First-principles data

According to r²SCAN+rVV10, Tl2TeI2Cl4 (I4/m) has a heat capacity at constant volume (50 K) of 134.1 J/(mol K), a heat capacity at constant volume (100 K) of 183.6 J/(mol K), a heat capacity at constant volume (200 K) of 211.5 J/(mol K), a heat capacity at constant volume (298 K) of 218.7 J/(mol K), a heat capacity at constant volume (600 K) of 223.2 J/(mol K) and a heat capacity at constant volume (1000 K) of 224.1 J/(mol K).
According to r2SCAN, trigonal BaGaSnH (P3m1) has a heat capacity at constant volume (50 K) of 36.8 J/(mol K), a heat capacity at constant volume (100 K) of 59.6 J/(mol K), a heat capacity at constant volume (200 K) of 72.4 J/(mol K), a heat capacity at constant volume (298 K) of 79.2 J/(mol K), a heat capacity at constant volume (600 K) of 90.8 J/(mol K) and a heat capacity at constant volume (1000 K) of 96.0 J/(mol K).
At the r2SCAN level, α-BaCaAlF₇ shows a heat capacity at constant volume (50 K) of 40 J/(mol K), a heat capacity at constant volume (100 K) of 99 J/(mol K), a heat capacity at constant volume (200 K) of 173 J/(mol K), a heat capacity at constant volume (298 K) of 207 J/(mol K), a heat capacity at constant volume (600 K) of 237 J/(mol K) and a heat capacity at constant volume (1000 K) of 245 J/(mol K).
According to r2SCAN, orthorhombic Sr₂YCu₂AlO₇ (Ima2) has a heat capacity at constant volume (50 K) of 46 J/(mol K), a heat capacity at constant volume (100 K) of 122 J/(mol K), a heat capacity at constant volume (200 K) of 214 J/(mol K), a heat capacity at constant volume (298 K) of 260 J/(mol K), a heat capacity at constant volume (600 K) of 304 J/(mol K) and a heat capacity at constant volume (1000 K) of 317 J/(mol K).
At the r2SCAN level, Mn2CoSb (Imm2) shows a heat capacity at constant volume (50 K) of 32.8 J/(mol K), a heat capacity at constant volume (100 K) of 68.8 J/(mol K), a heat capacity at constant volume (200 K) of 90.0 J/(mol K), a heat capacity at constant volume (298 K) of 95.2 J/(mol K), a heat capacity at constant volume (600 K) of 98.4 J/(mol K) and a heat capacity at constant volume (1000 K) of 99.2 J/(mol K).
At the r2SCAN level, monoclinic SrGeO₃ (C2/c) shows a heat capacity at constant volume (50 K) of 20.5 J/(mol K), a heat capacity at constant volume (100 K) of 48.0 J/(mol K), a heat capacity at constant volume (200 K) of 80.0 J/(mol K), a heat capacity at constant volume (298 K) of 96.5 J/(mol K), a heat capacity at constant volume (600 K) of 115.0 J/(mol K) and a heat capacity at constant volume (1000 K) of 121.0 J/(mol K).
According to r²SCAN+rVV10, orthorhombic BaYAgSe₃ (Cmcm) has a heat capacity at constant volume (50 K) of 67.8 J/(mol K), a heat capacity at constant volume (100 K) of 116.4 J/(mol K), a heat capacity at constant volume (200 K) of 139.8 J/(mol K), a heat capacity at constant volume (298 K) of 145.2 J/(mol K), a heat capacity at constant volume (600 K) of 148.2 J/(mol K) and a heat capacity at constant volume (1000 K) of 149.4 J/(mol K).
At the r²SCAN+rVV10 level, orthorhombic Rb₂CuBr₂Cl₂ (Cmce) shows a heat capacity at constant volume (50 K) of 89.6 J/(mol K), a heat capacity at constant volume (100 K) of 137.9 J/(mol K), a heat capacity at constant volume (200 K) of 163.1 J/(mol K), a heat capacity at constant volume (298 K) of 168.7 J/(mol K), a heat capacity at constant volume (600 K) of 172.9 J/(mol K) and a heat capacity at constant volume (1000 K) of 174.3 J/(mol K).
According to r²SCAN+U, orthorhombic ZnNi₄O₅ (Immm) has a heat capacity at constant volume (50 K) of 18 J/(mol K), a heat capacity at constant volume (100 K) of 77 J/(mol K), a heat capacity at constant volume (200 K) of 165 J/(mol K), a heat capacity at constant volume (298 K) of 203 J/(mol K), a heat capacity at constant volume (600 K) of 236 J/(mol K) and a heat capacity at constant volume (1000 K) of 245 J/(mol K).
According to r2SCAN, monoclinic BaCu(TeO₃)₂ (C2/c) has a heat capacity at constant volume (50 K) of 61 J/(mol K), a heat capacity at constant volume (100 K) of 113 J/(mol K), a heat capacity at constant volume (200 K) of 169 J/(mol K), a heat capacity at constant volume (298 K) of 199 J/(mol K), a heat capacity at constant volume (600 K) of 233 J/(mol K) and a heat capacity at constant volume (1000 K) of 243 J/(mol K).
At the r2SCAN level, orthorhombic MnAlSi (Pnma) shows a heat capacity at constant volume (50 K) of 3.3 J/(mol K), a heat capacity at constant volume (100 K) of 20.4 J/(mol K), a heat capacity at constant volume (200 K) of 49.2 J/(mol K), a heat capacity at constant volume (298 K) of 61.2 J/(mol K), a heat capacity at constant volume (600 K) of 71.1 J/(mol K) and a heat capacity at constant volume (1000 K) of 73.5 J/(mol K).
At the r2SCAN level, monoclinic AuSbO₄ (Cc) shows a heat capacity at constant volume (50 K) of 18.6 J/(mol K), a heat capacity at constant volume (100 K) of 49.2 J/(mol K), a heat capacity at constant volume (200 K) of 90.0 J/(mol K), a heat capacity at constant volume (298 K) of 112.8 J/(mol K), a heat capacity at constant volume (600 K) of 138.0 J/(mol K) and a heat capacity at constant volume (1000 K) of 145.2 J/(mol K).
At the r2SCAN level, orthorhombic Zn₂VN₃ (Cmc2₁) shows a heat capacity at constant volume (50 K) of 16.8 J/(mol K), a heat capacity at constant volume (100 K) of 46.2 J/(mol K), a heat capacity at constant volume (200 K) of 86.4 J/(mol K), a heat capacity at constant volume (298 K) of 109.8 J/(mol K), a heat capacity at constant volume (600 K) of 136.8 J/(mol K) and a heat capacity at constant volume (1000 K) of 144.6 J/(mol K).
At the r2SCAN level, rhombohedral Sr₂Ti₇O₁₆ (R3̄) shows a heat capacity at constant volume (50 K) of 45 J/(mol K), a heat capacity at constant volume (100 K) of 160 J/(mol K), a heat capacity at constant volume (200 K) of 360 J/(mol K), a heat capacity at constant volume (298 K) of 468 J/(mol K), a heat capacity at constant volume (600 K) of 575 J/(mol K) and a heat capacity at constant volume (1000 K) of 605 J/(mol K).
In experiments on Ni (Fm-3m), the heat capacity is 27 J/(mol K) (electroformed). According to r2SCAN, γ-Ni has a heat capacity at constant volume (50 K) of 3.2 J/(mol K), a heat capacity at constant volume (100 K) of 12.4 J/(mol K), a heat capacity at constant volume (200 K) of 20.5 J/(mol K), a heat capacity at constant volume (298 K) of 22.8 J/(mol K), a heat capacity at constant volume (600 K) of 24.4 J/(mol K) and a heat capacity at constant volume (1000 K) of 24.7 J/(mol K).
According to r²SCAN+U, trigonal RbAg₂FeV₂O₈ (P3̄) has a heat capacity at constant volume (50 K) of 76 J/(mol K), a heat capacity at constant volume (100 K) of 150 J/(mol K), a heat capacity at constant volume (200 K) of 234 J/(mol K), a heat capacity at constant volume (298 K) of 274 J/(mol K), a heat capacity at constant volume (600 K) of 323 J/(mol K) and a heat capacity at constant volume (1000 K) of 339 J/(mol K).
At the r²SCAN+rVV10 level, Sr6Se5S (C2/m) shows a heat capacity at constant volume (50 K) of 119 J/(mol K), a heat capacity at constant volume (100 K) of 227 J/(mol K), a heat capacity at constant volume (200 K) of 278 J/(mol K), a heat capacity at constant volume (298 K) of 289 J/(mol K), a heat capacity at constant volume (600 K) of 296 J/(mol K) and a heat capacity at constant volume (1000 K) of 299 J/(mol K).
At the r2SCAN level, rhombohedral CaBiF₆ (R3̄) shows a heat capacity at constant volume (50 K) of 59.2 J/(mol K), a heat capacity at constant volume (100 K) of 108.8 J/(mol K), a heat capacity at constant volume (200 K) of 157.6 J/(mol K), a heat capacity at constant volume (298 K) of 177.6 J/(mol K), a heat capacity at constant volume (600 K) of 193.6 J/(mol K) and a heat capacity at constant volume (1000 K) of 197.6 J/(mol K).
At the r²SCAN+U level, rhombohedral MgCoFe₄O₈ (R3m) shows a heat capacity at constant volume (50 K) of 22 J/(mol K), a heat capacity at constant volume (100 K) of 88 J/(mol K), a heat capacity at constant volume (200 K) of 204 J/(mol K), a heat capacity at constant volume (298 K) of 266 J/(mol K), a heat capacity at constant volume (600 K) of 325 J/(mol K) and a heat capacity at constant volume (1000 K) of 340 J/(mol K).
According to r2SCAN, MnP-type CoAs has a heat capacity at constant volume (50 K) of 8.8 J/(mol K), a heat capacity at constant volume (100 K) of 27.2 J/(mol K), a heat capacity at constant volume (200 K) of 42.0 J/(mol K), a heat capacity at constant volume (298 K) of 46.0 J/(mol K), a heat capacity at constant volume (600 K) of 48.8 J/(mol K) and a heat capacity at constant volume (1000 K) of 49.6 J/(mol K).
According to r²SCAN+rVV10, orthorhombic CsPbBr₃ has a heat capacity at constant volume (50 K) of 86.5 J/(mol K), a heat capacity at constant volume (100 K) of 112.5 J/(mol K), a heat capacity at constant volume (200 K) of 121.5 J/(mol K), a heat capacity at constant volume (298 K) of 123.0 J/(mol K), a heat capacity at constant volume (600 K) of 124.5 J/(mol K) and a heat capacity at constant volume (1000 K) of 124.5 J/(mol K).
According to r²SCAN+U, rhombohedral MgNiF₆ (R3̄) has a heat capacity at constant volume (50 K) of 20.8 J/(mol K), a heat capacity at constant volume (100 K) of 61.6 J/(mol K), a heat capacity at constant volume (200 K) of 123.2 J/(mol K), a heat capacity at constant volume (298 K) of 154.4 J/(mol K), a heat capacity at constant volume (600 K) of 185.6 J/(mol K) and a heat capacity at constant volume (1000 K) of 194.4 J/(mol K).
At the r2SCAN level, tetragonal SrAu₂S₄ (I4₁/a) shows a heat capacity at constant volume (50 K) of 50.4 J/(mol K), a heat capacity at constant volume (100 K) of 97.3 J/(mol K), a heat capacity at constant volume (200 K) of 143.5 J/(mol K), a heat capacity at constant volume (298 K) of 158.9 J/(mol K), a heat capacity at constant volume (600 K) of 170.1 J/(mol K) and a heat capacity at constant volume (1000 K) of 172.9 J/(mol K).
According to r²SCAN+rVV10, triclinic C₆H₆NO₈PrS (P1̄) has a heat capacity at constant volume (50 K) of 46 J/(mol K), a heat capacity at constant volume (100 K) of 115 J/(mol K), a heat capacity at constant volume (200 K) of 202 J/(mol K), a heat capacity at constant volume (298 K) of 271 J/(mol K), a heat capacity at constant volume (600 K) of 405 J/(mol K) and a heat capacity at constant volume (1000 K) of 478 J/(mol K).
At the r2SCAN level, cubic BiPtSe (P2₁3) shows a heat capacity at constant volume (50 K) of 35.1 J/(mol K), a heat capacity at constant volume (100 K) of 59.4 J/(mol K), a heat capacity at constant volume (200 K) of 70.2 J/(mol K), a heat capacity at constant volume (298 K) of 72.9 J/(mol K), a heat capacity at constant volume (600 K) of 74.4 J/(mol K) and a heat capacity at constant volume (1000 K) of 74.7 J/(mol K).
At the r²SCAN+U level, Fe2(HPO3)3 (P63/m) shows a heat capacity at constant volume (50 K) of 41 J/(mol K), a heat capacity at constant volume (100 K) of 102 J/(mol K), a heat capacity at constant volume (200 K) of 190 J/(mol K), a heat capacity at constant volume (298 K) of 246 J/(mol K), a heat capacity at constant volume (600 K) of 338 J/(mol K) and a heat capacity at constant volume (1000 K) of 382 J/(mol K).
At the r2SCAN level, tetragonal Pd₅AgP (P4/mmm) shows a heat capacity at constant volume (50 K) of 57.4 J/(mol K), a heat capacity at constant volume (100 K) of 118.3 J/(mol K), a heat capacity at constant volume (200 K) of 156.1 J/(mol K), a heat capacity at constant volume (298 K) of 165.2 J/(mol K), a heat capacity at constant volume (600 K) of 172.2 J/(mol K) and a heat capacity at constant volume (1000 K) of 173.6 J/(mol K).
At the r²SCAN+U level, BaNiNpO6 (C2) shows a heat capacity at constant volume (50 K) of 40.5 J/(mol K), a heat capacity at constant volume (100 K) of 86.4 J/(mol K), a heat capacity at constant volume (200 K) of 147.6 J/(mol K), a heat capacity at constant volume (298 K) of 180.0 J/(mol K), a heat capacity at constant volume (600 K) of 210.6 J/(mol K) and a heat capacity at constant volume (1000 K) of 219.6 J/(mol K).
According to r²SCAN+U, triclinic Cd₂FeGeO₄ (P1) has a heat capacity at constant volume (50 K) of 47.2 J/(mol K), a heat capacity at constant volume (100 K) of 94.4 J/(mol K), a heat capacity at constant volume (200 K) of 142.4 J/(mol K), a heat capacity at constant volume (298 K) of 165.6 J/(mol K), a heat capacity at constant volume (600 K) of 188.8 J/(mol K) and a heat capacity at constant volume (1000 K) of 195.2 J/(mol K).
According to r2SCAN, Ga2SiF6 (Pnnm) has a heat capacity at constant volume (50 K) of 63.9 J/(mol K), a heat capacity at constant volume (100 K) of 100.8 J/(mol K), a heat capacity at constant volume (200 K) of 152.1 J/(mol K), a heat capacity at constant volume (298 K) of 180.9 J/(mol K), a heat capacity at constant volume (600 K) of 210.6 J/(mol K) and a heat capacity at constant volume (1000 K) of 219.6 J/(mol K).
At the r²SCAN+U level, orthorhombic MnO(SO₄) (Pnma) shows a heat capacity at constant volume (50 K) of 12.6 J/(mol K), a heat capacity at constant volume (100 K) of 39.9 J/(mol K), a heat capacity at constant volume (200 K) of 84.0 J/(mol K), a heat capacity at constant volume (298 K) of 111.3 J/(mol K), a heat capacity at constant volume (600 K) of 149.8 J/(mol K) and a heat capacity at constant volume (1000 K) of 164.5 J/(mol K).
According to r2SCAN, tetragonal HgBeS₂ (I4̄2d) has a heat capacity at constant volume (50 K) of 24.4 J/(mol K), a heat capacity at constant volume (100 K) of 44.4 J/(mol K), a heat capacity at constant volume (200 K) of 72.0 J/(mol K), a heat capacity at constant volume (298 K) of 84.4 J/(mol K), a heat capacity at constant volume (600 K) of 95.2 J/(mol K) and a heat capacity at constant volume (1000 K) of 98.0 J/(mol K).